First-principles data

Task: estimate the DFT (r2SCAN) result for tantalum nickel nitride (Ta4Ni2N) (Fd-3m).
Answer: permittivity at 633 nm (ε1) 7.0 and permittivity at 633 nm (ε2) 24

Task: estimate the DFT (r2SCAN) result for manganese gallium germanide (Mn6GaGe) (P-6m2).
Answer: magnetic moment 0.7 μB per atom

Task: estimate the r2SCAN+U result for barium holmium cobalt oxide (BaHo2CoO5) (Pnma).
Answer: hole mass (along a) 27 m_e and hole mass (along b) 43 m_e

Task: estimate the DFT (r2SCAN) result for ytterbium palladium arsenide (YbPdAs) (P-62m) (remark: doubtful: the pseudopotential, basis or grid may have caused an error).
Answer: volume 19 Å³ per atom

Task: estimate the r2SCAN and r2SCAN+rVV10 result for Zn2TeSe (Cm).
Answer: electronic permittivity 7.19, ionic permittivity 2.81, refractive index 2.68, birefringence 0.007, reflectance below the gap 0.209 and electronic polarisability 16.2 Å³ per formula unit

Q: What does PET-OMAD-S (machine-learned potential) give for Zr5NbC2N4 (P-6m2)?
A: The elastic constant C44 is 123.0 GPa, the Poisson's ratio (Hill average) is 0.241, the longitudinal speed of sound in a polycrystal is 7.500 km/s, the transverse speed of sound in a polycrystal is 4.381 km/s and the elastic Debye temperature is 635.1 K.

Task: estimate the DFT (r2SCAN) result for lanthanum rhodium germanide (La5RhGe2) (Pbam).
Answer: electrons per atom (filled shells, Ge 4s) 1.4, band centre from the Fermi level (filled shells, Ge 4s) -7.75 eV, electrons per atom (filled shells, Ge 4p) 3.0 and band centre from the Fermi level (filled shells, Ge 4p) -1.57 eV

Task: estimate the r2SCAN+rVV10 result for Pb2Bi2Te5 (P-3m1).
Answer: bulk modulus 29 GPa

Task: estimate the DFT (r2SCAN) result for intermetallic ScMoGa (Imma).
Answer: mean interband ε2 from 800 to 2500 nm 35

Task: estimate the PET-OMat-S (machine-learned potential) result for cobalt aluminum gallium germanide (Co4AlGa2Ge) (Pmmm).
Answer: formation energy -0.3 eV per atom

Task: estimate the r2SCAN+rVV10 result for PbAs2Te4 (R-3m).
Answer: lowest optical phonon at the zone centre (negative if imaginary) 29.00 cm⁻¹

Q: What does r2SCAN shifted to the HSE06 gap give for Hf2N2Se (P-3m1)?
A: The calculated onset above band gap is 1.87 eV, the onset of direct absorption at 10 per μm is 3.59 eV, the direct absorption at 589 nm is 0.00 per μm and the efficiency of an ideal solar cell 0.5 μm thick by direct absorption is 1.0 %.

Task: estimate the hybrid DFT (HSE06) result for P substituting for O (3-fold site) in YSeO3F (P21/c) (1 in 12).
Answer: calculated widest gap near the Fermi level 2.077 eV, calculated gap between filled and empty levels 2.077 eV and net spin moment of the cell 1 μB

Task: estimate the MS-PBEl result for Ti4C2SbAs (P-6m2).
Answer: formation energy -0.9 eV per atom

Task: estimate the hybrid DFT (HSE06) result for Li2CdGeO4 (Pmn2_1).
Answer: calculated band gap 4.2 eV

Q: What does DFT (r2SCAN) give for intermetallic IrSn2 (Fm-3m) (300 K)?
A: The frequency below which heat is carried (50%) is 65 cm-1 and the frequency below which heat is carried (90%) is 136 cm-1.

Task: estimate the r2SCAN+rVV10 result for Hf3ZrCN2 (I4mm).
Answer: formation energy -1.5 eV per atom

Q: What does BLYP give for B3N2P (Imm2)?
A: The shear modulus (Hill average) is 234.2 GPa, the Young's modulus (Hill average) is 527.3 GPa, the Poisson's ratio (Hill average) is 0.126, the Vickers hardness (empirical estimate) is 35.37 GPa and the longitudinal speed of sound in a polycrystal is 13.25 km/s.

Task: estimate the DFT (r2SCAN) result for sodium barium ruthenium oxide (NaBa3RuO6) (R-3c) (300 K).
Answer: median free path (heat carriers) 42 nm, median speed (heat carriers) 2.6 km/s and median lifetime (heat carriers) 14 ps

Task: estimate the DFT (r2SCAN) result for Zr2MoZn (P4/mmm).
Answer: formation energy -0.2 eV per atom

Q: What does DFT (r2SCAN) give for Ca3Rh(CN)3 (P63/m)?
A: The volume is 16 Å³ per atom.

Q: What does r2SCAN+U shifted to the HSE06 gap give for barium zinc manganese fluoride (BaZnMnF7) (P2_1/c)?
A: The refractive index at long wavelengths is 1.56, the electronic permittivity is 2.43, the refractive index at 589 nm is 1.57, the birefringence at long wavelengths is 0.067, the birefringence at 589 nm is 0.072 and the Abbe number is 54.

Task: estimate the HISS result for rubidium potassium mercury phosphide (RbKHgP) (P6_3mc).
Answer: lowest optical phonon at the zone centre (negative if imaginary) -85.39 cm⁻¹

Task: estimate the DFT (r2SCAN) result for CuPt-ordered Ga2AsP (R3m).
Answer: elastic constant (C11) 158 GPa, elastic constant (C12) 45.0 GPa, elastic constant (C13) 35.4 GPa, elastic constant (C33) 169 GPa, elastic constant (C44) 46.5 GPa and elastic constant (C14) -13.7 GPa